Computed values

With r2SCAN, we obtain for the 197Au Mössbauer spectrum of ScAuZnGa (space group F-43m) a gold quadrupole splitting Δ of 0.00 mm/s.